First-principles data

r2SCAN+rVV10 gives C3H9Br2N [P2_1/c] an elastic stiffness constant C11 of 17.9 GPa, an elastic stiffness constant C12 of 10.3 GPa, an elastic stiffness constant C13 of 11.7 GPa, an elastic stiffness constant C22 of 18.6 GPa, an elastic stiffness constant C23 of 7.8 GPa and an elastic stiffness constant C33 of 19.3 GPa. r²SCAN gives YWN2 [Pnma] an Y 4d electron count per atom (filled states) of 1.6, an occupied Y 4d band centre relative to E_F of -3.84 eV, a W 5d electron count per atom (filled states) of 4.2, an occupied W 5d band centre relative to E_F of -3.69 eV, a N 2p electron count per atom (filled states) of 4.1 and an occupied N 2p band centre relative to E_F of -4.29 eV. r2SCAN with HSE06 band edges predicts that antisite cadmium on the sulfur sublattice in Mg2CdS3 [Fdd2] (site 16b at 0.0 0.25 0.37, in the growth that favours it most) (remark: further charges may be stable) has an energy of formation for net charge +2 with the electron chemical potential at the VBM of -0.91 eV, an energy of formation for net charge +1 with the electron chemical potential at the VBM of 1.39 eV, an energy of formation for net charge 0 with the electron chemical potential at the VBM of 4.02 eV, an energy of formation for net charge -1 with the electron chemical potential at the VBM of 7.67 eV and an energy of formation for net charge -2 with the electron chemical potential at the VBM of 11.43 eV. HSE06 gives LaPt2As [I-42d] (remark: doubtful: the gap is so narrow that the bands may be crossed or inverted) a calculated band gap of 0.08 eV. r²SCAN gives LuNi2Ge2 [I4/mmm] (on the lattice of UNi2Ge2) a density of states within about 0.4 eV of the Fermi energy of 0.635 states/eV per atom. r2SCAN with HSE06 band edges gives a potassium atom occupying a cesium lattice site in CsOH·2H2O [Pca2_1] (site 4a at 0.15 0.4 0.39) an ε(+/0) − E_v of 1.82 eV and an E_c − ε(+/0) of 4.61 eV. r2SCAN+rVV10 gives the MoC(10−11)–Tl(0001) interface an interfacial cleavage energy of 1.73 J m⁻², an adhesion energy W_ad (capped at twice the metal's surface energy) of 0.94 J m⁻², an equilibrium contact angle of 0 deg and a separation between the metal and substrate slabs of 2.56 Å. HSE06 with spin–orbit coupling predicts that an AlGaP (18.75% Al)/AlGaP (50% Al) heterostructure, pseudomorphic on Al0.1875Ga0.8125P(001) has a conduction band offset (Al0.5Ga0.5P relative to Al0.1875Ga0.8125P) of -0.204 eV, a valence band offset (Al0.1875Ga0.8125P relative to Al0.5Ga0.5P) of 0.182 eV, a calculated band gap E_g of Al0.1875Ga0.8125P of 2.24 eV and a calculated band gap E_g of Al0.5Ga0.5P of 2.22 eV. rVV10 gives AlBNAs [P3m1] a V/N of 12.9 Å^3/atom. r²SCAN gives Sc7Ru2Se2 [Imm2] an ω_p of 1.48 eV, a Fermi velocity v_F (rms) of 1.50 ×10⁵ m/s, a ρ_0λ product of 37.3 ×10⁻¹⁶ Ω m², an ω_p,min of 1.26 eV, a largest principal plasma frequency of 1.66 eV and a figure of merit ρλ along the optimal transport axis of 32.4 ×10⁻¹⁶ Ω m². GW (G0W0@HSE06) gives GaBP2 [P-4m2] (+1.6% uniaxial strain along [100]) a calculated band gap of 1.56 eV. r²SCAN gives PdGa5 deposited on AlGaSb2(110) a specific interface energy γ_i of 0.58 J m⁻². r2SCAN+U+rVV10 gives RbLiWBr6 [C2/c] an electron effective mass m* of 4.00 m_0. PBEsol predicts that Sn2Ge3 [R3m] (remark: metallic, and in good metals electrons carry most of the heat; the lattice part leaves out scattering by electrons, so may be too high) has a lowest optical-branch frequency at the BZ center (negative for an imaginary mode) of 32.48 cm-1, a mean κ_lat (T = 300 K) of 17.64 W/(m K), a κ_L (⊥ c, 300 K) of 19.16 W/(m K) and an average lattice thermal conductivity of the isotopically pure crystal at 300 K of 18.94 W/(m K). r²SCAN gives TiNbFe2 [P4/mmm] an avg. Bader vol. (Ti) of 10.2 Å3, an avg. Bader vol. (Nb) of 14.7 Å3 and an avg. Bader vol. (Fe) of 15.7 Å3. r²SCAN predicts that HfNiAl2 [Cmcm] has an interband part of Im ε(ω) at a photon energy of 3 eV of 14 and an interband part of Im ε(ω) at a photon energy of 5 eV of 10. r²SCAN predicts that Ba5PuN4F2 [Amm2] has a conduction-band density-of-states effective mass of 0.36 m_0, an effective density of states in the conduction band at 300 K of 5.4e+18 cm^-3, a separation between the lowest conduction band and the next one of the same spin of 0.66 eV, a separation between E_c↑ and E_c↓ of 0.12 eV, a hole effective mass m_h* of 4.0 m_0 and a density of states effective mass of holes of 4.0 m_0. SCAN+rVV10 gives Ba2BiCl [R-3m] an enthalpy of formation of -1.78 eV/atom. r²SCAN predicts that SrP8N14 [Cmcm] has a shear modulus G of 77.8 GPa, a modulus of elasticity of 196 GPa, a Poisson's ratio of 0.26, a density of 3.27 g/cm3, a bulk modulus (K) of 132 GPa and a universal elastic anisotropy (A_U) of 0.50. r2SCAN+rVV10 gives Ca2Ni [C2/m] a D(E_F) of 0.58 per eV per atom. Experimentally, LiI (Fm-3m) has a bulk modulus of 17.26 GPa (NaCl structure, ultrasonic). r2SCAN+rVV10 predicts that LiI [Fm-3m] has a bulk modulus of 23 GPa. r2SCAN+rVV10 predicts that monoclinic Fe3Se4 (remark: without LO-TO splitting) has an ω_max(Γ) of 232 cm-1. PET-OMat-S (machine-learned potential) gives LaPdIn2Si [I4mm] a stiffness matrix element C44 of 40.57 GPa, a Poisson's ratio (Hill) of 0.293, a longitudinal sound speed in the polycrystalline material of 4.199 km s⁻¹, a S-wave velocity of the polycrystalline material of 2.272 km s⁻¹ and a Debye temperature Θ_D from the average sound velocity of 266.4 K. r2SCAN with HSE06 band edges gives a carbon atom occupying a phosphorus lattice site in Be2SnGeP4 [I-4] an ε(0/−) − E_v of 0.04 eV and an E_c − ε(0/−) of 1.59 eV. r2SCAN+U+rVV10 gives C3H8CoN2O6 [P2_12_12_1] an AFM–PM transition temperature T_N of 18 K, a mean-field ordering temperature of 25 K, a Weiss temperature θ_W of -25 K, a magnon bandwidth of 4.3 meV and a maximum spin-wave velocity of 2.3 km s⁻¹. r2SCAN+rVV10 with HSE06 band edges gives Fm-3m TiN(100) on I4/mcm TlInSe2(211) (remark: this method failed a lab check: a barrier's change between two metals on one substrate) a Schottky barrier Φ_n of -0.357 eV and a Schottky barrier Φ_p of 1.31 eV. HSE06 predicts that Ba2BiMnSe5 [Cmc2_1] has a calculated single-spin-channel band gap of 2.32 eV. r²SCAN gives ScPdAgZn [F-43m] a D(E_F) of 0.50 per eV per atom. r²SCAN gives Ba2SrMg9 [R-3m] a hyperbolic window width of 0.00 eV and a mean imaginary dielectric constant ε₂ due to interband transitions at wavelengths of 800 to 2500 nm of 41. r2SCAN+rVV10 shifted to the HSE06 gap predicts that LiBaLaCl6 [P-31c] has a real part of the refractive index at 589 nm with the electric field perpendicular to c of 1.70 and an index of refraction along c at a wavelength of 589 nm of 1.68. r²SCAN predicts that Ni2Pt2Zn3 [C2/m] has an orbital-resolved DOS at E_F for Ni 3d (eV⁻¹ per Ni atom) of 0.93, an orbital-resolved DOS at E_F for Pt 5d (eV⁻¹ per Pt atom) of 0.39 and an orbital-resolved DOS at E_F for Zn 3d (eV⁻¹ per Zn atom) of 0.012. r2SCAN+rVV10 gives Eu4Bi2O [I4/mmm] a magnetic polarization J of 1.61 T and a spin polarization at the Fermi level of 100 %.